First-principles data

rhombohedral In5N2P2As (R3m, no. 160)
functional: PET-MAD-S 1.6 (machine-learned potential)
lowest optical-branch frequency at the BZ center (negative for an imaginary mode): 34.12 cm⁻¹

tetragonal Ta2Se (P4/nmm, no. 129)
functional: r²SCAN+D3(BJ)
lowest optical-branch frequency at the BZ center (negative for an imaginary mode): 43.97 cm⁻¹

rhombohedral ordered InP0.5Sb0.5 (R3m, no. 160)
functional: N12
lowest optical-branch frequency at the BZ center (negative for an imaginary mode): 28.98 cm⁻¹

O1-nickel dioxide
functional: HSE06+D3(BJ)
lowest optical-branch frequency at the BZ center (negative for an imaginary mode): 584.0 cm⁻¹

orthorhombic Pb2Hf2CGe3 (Pmm2, no. 25)
functional: HSE06
lowest optical-branch frequency at the BZ center (negative for an imaginary mode): -88.54 cm⁻¹

CdPd2Cu (Fm-3m)
functional: MACE-MPA-0 (machine-learned potential)
lowest optical-branch frequency at the BZ center (negative for an imaginary mode): 121.5 cm⁻¹

cubic Al8Pt3Cu (Pm-3m, no. 221)
functional: GGA-PBEsol
lowest optical-branch frequency at the BZ center (negative for an imaginary mode): 103.3 cm⁻¹

orthorhombic nickel germanide (Pnma, no. 62), (010) in-plane biaxial strain of +1.6%
functional: r²SCAN
lowest optical-branch frequency at the BZ center (negative for an imaginary mode): 107.0 cm⁻¹

Cs2YbCl4 (I4/mmm), -0.75% biaxial strain in the (001) plane
functional: SevenNet-0+D3(BJ) (machine-learned potential)
lowest optical-branch frequency at the BZ center (negative for an imaginary mode): 33.32 cm⁻¹

monoclinic GaInNAs (Pm, no. 6)
functional: GGA-PBEsol
lowest optical-branch frequency at the BZ center (negative for an imaginary mode): 39.15 cm⁻¹

Hf2ZrGa3Al6 (Fmmm), +0.8% biaxial strain in the (001) plane
functional: r²SCAN
lowest optical-branch frequency at the BZ center (negative for an imaginary mode): 67.82 cm⁻¹

SrCu2Te2 (I4/mmm)
functional: rev-vdW-DF2
lowest optical-branch frequency at the BZ center (negative for an imaginary mode): 25.71 cm⁻¹